First-principles data

1. Y5Ni2Pt in I4/mcm: DFT (r2SCAN) Y 4d PDOS at EF (states/eV/Y atom) 1.10, Ni 3d PDOS at EF (states/eV/Ni atom) 0.46, Pt 5d PDOS at EF (states/eV/Pt atom) 0.16